{"compound": "BaAu2GeSeS3", "space_group": "P1", "system": "electrons", "method": "HSE06 with spin–orbit coupling", "(S²σ/τ)_max at room temperature [×10¹⁰ W/(m K² s)]": 4.3, "(S²σ/τ)_max at T = 600 K [×10¹⁰ W/(m K² s)]": 13, "(S²σ/τ)_max at T = 900 K [×10¹⁰ W/(m K² s)]": 24}
{"compound": "Ag3PS4 (silver tetrathiophosphate)", "space_group": "P-43n, #218", "system": "conduction electrons", "method": "r2SCAN with spin–orbit coupling", "(S²σ/τ)_max at room temperature [×10¹⁰ W/(m K² s)]": 2.0, "(S²σ/τ)_max at T = 600 K [×10¹⁰ W/(m K² s)]": 5.4, "(S²σ/τ)_max at T = 900 K [×10¹⁰ W/(m K² s)]": 18}
{"compound": "K3Si(NO3)F6", "space_group": "P63/mmc", "system": "holes", "method": "HSE06 with spin–orbit coupling", "remark": "The holes are so heavy that they may hop rather than move in bands, which the calculation assumes", "(S²σ/τ)_max at room temperature [×10¹⁰ W/(m K² s)]": 6.4, "(S²σ/τ)_max at T = 600 K [×10¹⁰ W/(m K² s)]": 7.3, "(S²σ/τ)_max at T = 900 K [×10¹⁰ W/(m K² s)]": 6.2}
{"compound": "tetragonal double perovskite barium yttrium tantalate", "system": "holes", "method": "r2SCAN with spin–orbit coupling", "(S²σ/τ)_max at room temperature [×10¹⁰ W/(m K² s)]": 35, "(S²σ/τ)_max at T = 600 K [×10¹⁰ W/(m K² s)]": 58, "(S²σ/τ)_max at T = 900 K [×10¹⁰ W/(m K² s)]": 68}
{"compound": "BaVO6P", "space_group": "P21/c, #14", "system": "holes", "method": "HSE06 with spin–orbit coupling", "(S²σ/τ)_max at room temperature [×10¹⁰ W/(m K² s)]": 4.4, "(S²σ/τ)_max at T = 600 K [×10¹⁰ W/(m K² s)]": 5.7, "(S²σ/τ)_max at T = 900 K [×10¹⁰ W/(m K² s)]": 6.6}
{"compound": "Ga2Sr3N4", "space_group": "Pnna, #52", "system": "holes", "method": "r2SCAN with spin–orbit coupling", "(S²σ/τ)_max at room temperature [×10¹⁰ W/(m K² s)]": 13, "(S²σ/τ)_max at T = 900 K [×10¹⁰ W/(m K² s)]": 17}
{"compound": "TiNb2O7 (titanium niobium oxide)", "space_group": "Cm, #8", "system": "conduction electrons", "method": "r2SCAN with spin–orbit coupling", "(S²σ/τ)_max at room temperature [×10¹⁰ W/(m K² s)]": 6.0, "(S²σ/τ)_max at T = 600 K [×10¹⁰ W/(m K² s)]": 9.9, "(S²σ/τ)_max at T = 900 K [×10¹⁰ W/(m K² s)]": 13}
{"compound": "CdBaPF", "space_group": "P4/nmm, #129", "system": "conduction electrons", "method": "HSE06 with spin–orbit coupling", "(S²σ/τ)_max at room temperature [×10¹⁰ W/(m K² s)]": 3.3, "(S²σ/τ)_max at T = 600 K [×10¹⁰ W/(m K² s)]": 9.7, "(S²σ/τ)_max at T = 900 K [×10¹⁰ W/(m K² s)]": 23}
{"compound": "RhSbAs", "space_group": "P21/c", "system": "electrons", "method": "r2SCAN with spin–orbit coupling", "remark": "The undoped crystal's own electrons and holes change the coefficient by 10 μV/K or more up to 10¹⁹ per cm³ at 600 K and up to 10²⁰ at 900 K, and the second set's often at heavier doping and lower temperature too. Those values, of which some even have their sign reversed, hang on the gap, and on giving electrons and holes the same relaxation time. r2SCAN usually makes a gap too narrow. HSE06 gives these bands a gap of 0.59 eV", "(S²σ/τ)_max at room temperature [×10¹⁰ W/(m K² s)]": 20, "(S²σ/τ)_max at T = 600 K [×10¹⁰ W/(m K² s)]": 57, "(S²σ/τ)_max at T = 900 K [×10¹⁰ W/(m K² s)]": 89}
{"compound": "Pt2PdZnO6", "space_group": "Cmmm, #65", "system": "holes", "method": "HSE06 with spin–orbit coupling", "(S²σ/τ)_max at room temperature [×10¹⁰ W/(m K² s)]": 20, "(S²σ/τ)_max at T = 600 K [×10¹⁰ W/(m K² s)]": 36, "(S²σ/τ)_max at T = 900 K [×10¹⁰ W/(m K² s)]": 46}
{"compound": "Li4SeO5", "space_group": "C2/c", "system": "holes", "method": "HSE06 with spin–orbit coupling", "(S²σ/τ)_max at room temperature [×10¹⁰ W/(m K² s)]": 14, "(S²σ/τ)_max at T = 600 K [×10¹⁰ W/(m K² s)]": 27, "(S²σ/τ)_max at T = 900 K [×10¹⁰ W/(m K² s)]": 30}
{"compound": "Ge2Sb2Se5", "space_group": "P-3m1, #164", "system": "holes", "method": "r2SCAN with spin–orbit coupling", "remark": "The undoped crystal's own electrons and holes change the coefficient by 10 μV/K or more up to 10²⁰ per cm³ at 300 K, up to 10²⁰ at 600 K and up to 10²⁰ at 900 K, and the second set's often at heavier doping and lower temperature too. Those values, of which some even have their sign reversed, hang on the overlap, and on giving electrons and holes the same relaxation time. r2SCAN can close a real gap. HSE06 gives these bands no gap", "(S²σ/τ)_max at room temperature [×10¹⁰ W/(m K² s)]": 4.0, "(S²σ/τ)_max at T = 600 K [×10¹⁰ W/(m K² s)]": 3.4}
{"compound": "Sr3P4", "space_group": "Fdd2, #43", "system": "holes", "method": "HSE06 with spin–orbit coupling", "(S²σ/τ)_max at room temperature [×10¹⁰ W/(m K² s)]": 18, "(S²σ/τ)_max at T = 600 K [×10¹⁰ W/(m K² s)]": 26, "(S²σ/τ)_max at T = 900 K [×10¹⁰ W/(m K² s)]": 30}
{"compound": "ZnBa2B6O12", "space_group": "P-1, #2", "system": "holes", "method": "r2SCAN with spin–orbit coupling", "(S²σ/τ)_max at room temperature [×10¹⁰ W/(m K² s)]": 7.8, "(S²σ/τ)_max at T = 600 K [×10¹⁰ W/(m K² s)]": 8.4, "(S²σ/τ)_max at T = 900 K [×10¹⁰ W/(m K² s)]": 7.8}
{"compound": "YSc3O6", "space_group": "Ia-3", "system": "electrons", "method": "HSE06 with spin–orbit coupling", "(S²σ/τ)_max at room temperature [×10¹⁰ W/(m K² s)]": 4.2, "(S²σ/τ)_max at T = 600 K [×10¹⁰ W/(m K² s)]": 12, "(S²σ/τ)_max at T = 900 K [×10¹⁰ W/(m K² s)]": 19}
{"compound": "Ag2BaGeSe2S2", "space_group": "C2, #5", "system": "holes", "method": "r2SCAN with spin–orbit coupling", "remark": "The undoped crystal's own electrons and holes change the coefficient by 10 μV/K or more up to 10¹⁸ per cm³ at 900 K, and the second set's often at heavier doping and lower temperature too. Those values hang on the gap, and on giving electrons and holes the same relaxation time. r2SCAN usually makes a gap too narrow. HSE06 gives these bands a gap of 1.29 eV", "(S²σ/τ)_max at room temperature [×10¹⁰ W/(m K² s)]": 2.8, "(S²σ/τ)_max at T = 600 K [×10¹⁰ W/(m K² s)]": 7.8, "(S²σ/τ)_max at T = 900 K [×10¹⁰ W/(m K² s)]": 14}
{"compound": "Ag2SnSe2S", "space_group": "Cmc21", "system": "electrons", "method": "HSE06 with spin–orbit coupling", "(S²σ/τ)_max at room temperature [×10¹⁰ W/(m K² s)]": 1.3, "(S²σ/τ)_max at T = 600 K [×10¹⁰ W/(m K² s)]": 3.6, "(S²σ/τ)_max at T = 900 K [×10¹⁰ W/(m K² s)]": 6.3}
{"compound": "Cu2CdSiSe4", "space_group": "Pmn21", "system": "electrons", "method": "HSE06 with spin–orbit coupling", "(S²σ/τ)_max at room temperature [×10¹⁰ W/(m K² s)]": 1.5, "(S²σ/τ)_max at T = 600 K [×10¹⁰ W/(m K² s)]": 4.1, "(S²σ/τ)_max at T = 900 K [×10¹⁰ W/(m K² s)]": 7.4}
{"compound": "La2O2(CO3) (lanthanum dioxycarbonate)", "space_group": "C2/c, #15", "system": "holes", "method": "HSE06 with spin–orbit coupling", "(S²σ/τ)_max at room temperature [×10¹⁰ W/(m K² s)]": 13, "(S²σ/τ)_max at T = 600 K [×10¹⁰ W/(m K² s)]": 24, "(S²σ/τ)_max at T = 900 K [×10¹⁰ W/(m K² s)]": 27}
{"compound": "VAg3S4", "space_group": "Pmn21, #31", "system": "conduction electrons", "method": "HSE06 with spin–orbit coupling", "(S²σ/τ)_max at room temperature [×10¹⁰ W/(m K² s)]": 18, "(S²σ/τ)_max at T = 600 K [×10¹⁰ W/(m K² s)]": 24, "(S²σ/τ)_max at T = 900 K [×10¹⁰ W/(m K² s)]": 25}
{"compound": "CrBa3O6", "space_group": "Cmc21, #36", "system": "conduction electrons", "method": "HSE06 with spin–orbit coupling", "remark": "The electrons are so heavy that they may hop rather than move in bands, which the calculation assumes", "(S²σ/τ)_max at room temperature [×10¹⁰ W/(m K² s)]": 5.0, "(S²σ/τ)_max at T = 600 K [×10¹⁰ W/(m K² s)]": 3.9, "(S²σ/τ)_max at T = 900 K [×10¹⁰ W/(m K² s)]": 2.9}
{"compound": "SnAg2BaS4", "space_group": "I222, #23", "system": "conduction electrons", "method": "HSE06 with spin–orbit coupling", "(S²σ/τ)_max at room temperature [×10¹⁰ W/(m K² s)]": 2.4, "(S²σ/τ)_max at T = 600 K [×10¹⁰ W/(m K² s)]": 6.3, "(S²σ/τ)_max at T = 900 K [×10¹⁰ W/(m K² s)]": 11}
{"compound": "ZrCa6O8", "space_group": "Fm-3m, #225", "system": "conduction electrons", "method": "HSE06 with spin–orbit coupling", "(S²σ/τ)_max at room temperature [×10¹⁰ W/(m K² s)]": 12, "(S²σ/τ)_max at T = 600 K [×10¹⁰ W/(m K² s)]": 32, "(S²σ/τ)_max at T = 900 K [×10¹⁰ W/(m K² s)]": 57}
{"compound": "AgBSe2", "space_group": "C2/c, #15", "system": "conduction electrons", "method": "r2SCAN with spin–orbit coupling", "(S²σ/τ)_max at room temperature [×10¹⁰ W/(m K² s)]": 14, "(S²σ/τ)_max at T = 600 K [×10¹⁰ W/(m K² s)]": 39, "(S²σ/τ)_max at T = 900 K [×10¹⁰ W/(m K² s)]": 64}
{"compound": "NbCa7Si2N9", "space_group": "P21/m, #11", "system": "conduction electrons", "method": "HSE06 with spin–orbit coupling", "(S²σ/τ)_max at room temperature [×10¹⁰ W/(m K² s)]": 4.6, "(S²σ/τ)_max at T = 600 K [×10¹⁰ W/(m K² s)]": 12, "(S²σ/τ)_max at T = 900 K [×10¹⁰ W/(m K² s)]": 17}
{"compound": "SnSO4", "space_group": "Pnma", "system": "electrons", "method": "r2SCAN with spin–orbit coupling", "peak relaxation-time-normalized power factor at room temperature with S at least 100 μV K⁻¹ in absolute value [×10¹⁰ W/(m K² s)]": 8.9}
{"compound": "SrGaPO", "space_group": "P63mc", "system": "holes", "method": "r2SCAN with spin–orbit coupling", "(S²σ/τ)_max at room temperature [×10¹⁰ W/(m K² s)]": 10, "(S²σ/τ)_max at T = 600 K [×10¹⁰ W/(m K² s)]": 29, "(S²σ/τ)_max at T = 900 K [×10¹⁰ W/(m K² s)]": 47}
{"compound": "Rb3SiF7", "space_group": "P4/mbm, #127", "system": "holes", "method": "HSE06 with spin–orbit coupling", "remark": "The holes are so heavy that they may hop rather than move in bands, which the calculation assumes", "(S²σ/τ)_max at room temperature [×10¹⁰ W/(m K² s)]": 27, "(S²σ/τ)_max at T = 600 K [×10¹⁰ W/(m K² s)]": 32, "(S²σ/τ)_max at T = 900 K [×10¹⁰ W/(m K² s)]": 30}
{"compound": "Sr3WO6", "space_group": "P21/c", "system": "holes", "method": "HSE06 with spin–orbit coupling", "remark": "The holes are so heavy that they may hop rather than move in bands, which the calculation assumes", "(S²σ/τ)_max at room temperature [×10¹⁰ W/(m K² s)]": 16, "(S²σ/τ)_max at T = 600 K [×10¹⁰ W/(m K² s)]": 17, "(S²σ/τ)_max at T = 900 K [×10¹⁰ W/(m K² s)]": 17}
{"compound": "MgCa2SbN", "space_group": "P4/mmm, #123", "system": "conduction electrons", "method": "r2SCAN with spin–orbit coupling", "remark": "The undoped crystal's own electrons and holes change the coefficient by 10 μV/K or more up to 10¹⁹ per cm³ at 300 K, up to 10¹⁹ at 600 K and up to 10²⁰ at 900 K, and the second set's often at heavier doping and lower temperature too. Those values, of which some even have their sign reversed, hang on the gap, and on giving electrons and holes the same relaxation time. r2SCAN usually makes a gap too narrow. HSE06 gives these bands a gap of 0.05 eV", "peak relaxation-time-normalized power factor at 600 K with S at least 100 μV K⁻¹ in absolute value [×10¹⁰ W/(m K² s)]": 6.2, "peak relaxation-time-normalized power factor at 900 K with S at least 100 μV K⁻¹ in absolute value [×10¹⁰ W/(m K² s)]": 11}
{"compound": "MgCa3O4", "space_group": "Cmmm, #65", "system": "conduction electrons", "method": "r2SCAN with spin–orbit coupling", "peak relaxation-time-normalized power factor at room temperature with S at least 100 μV K⁻¹ in absolute value [×10¹⁰ W/(m K² s)]": 6.7, "peak relaxation-time-normalized power factor at 600 K with S at least 100 μV K⁻¹ in absolute value [×10¹⁰ W/(m K² s)]": 26}
{"compound": "beta-mercury(II) iodate", "system": "conduction electrons", "method": "r2SCAN with spin–orbit coupling", "(S²σ/τ)_max at room temperature [×10¹⁰ W/(m K² s)]": 6.4, "(S²σ/τ)_max at T = 600 K [×10¹⁰ W/(m K² s)]": 13, "(S²σ/τ)_max at T = 900 K [×10¹⁰ W/(m K² s)]": 18}